DFT results

## AuEu in Cmcm
DFT-LDA results
mean Fermi velocity ⟨vF⟩: 1.656 10⁵ m/s
spin polarisation in the vicinity of the Fermi level: 71.24 %
largest atomic spin magnetic moment: 6.729 μ_B

## Au₂HfSr in P4/mmm
HISS results
remark: doubtful
mean Fermi velocity ⟨vF⟩: 5.350 10⁵ m/s

## Cu₃Ru in Cmmm
TPSS results
remark: doubtful
mean Fermi velocity ⟨vF⟩: 5.632 10⁵ m/s

## BaPdAs in P-6m2
LDA (VWN) results
mean Fermi velocity ⟨vF⟩: 4.248 10⁵ m/s

## NiFe₂W in P4/mmm, at 7.5 GPa
r²SCAN results
mean Fermi velocity ⟨vF⟩: 3.834 10⁵ m/s
spin polarisation in the vicinity of the Fermi level: -54.16 %
largest atomic spin magnetic moment: 1.617 μ_B

## In₃Ge in I4/mmm, on the lattice of In3Sn
DFT-LDA results
mean Fermi velocity ⟨vF⟩: 10.46 10⁵ m/s

## SnTi₃ in Pm3̄m, -2.4% biaxial strain in the (110) plane
rev-vdW-DF2 results
remark: doubtful
mean Fermi velocity ⟨vF⟩: 1.902 10⁵ m/s

## InAg₂Ca in Fm3̄m, on the lattice of YAg2In
r²SCAN results
remark: doubtful
mean Fermi velocity ⟨vF⟩: 8.308 10⁵ m/s

## CaZn2Sn in Fm-3m
HSE results
remark: doubtful
mean Fermi velocity ⟨vF⟩: 6.073 10⁵ m/s

## Sc2AgGa in Fm-3m
MS2 results
mean Fermi velocity ⟨vF⟩: 3.457 10⁵ m/s

## CuMn₂Y in R3m
GGA-PBEsol results
mean Fermi velocity ⟨vF⟩: 1.810 10⁵ m/s
isotropic shear modulus μ (Hill approximation): 51.75 GPa
E_Hill: 136.2 GPa
C11: 235.4 GPa
C12: 93.99 GPa
C13: 78.68 GPa

## CaSrBa₂ in F4̄3m
WC results
remark: doubtful
mean Fermi velocity ⟨vF⟩: 1.884 10⁵ m/s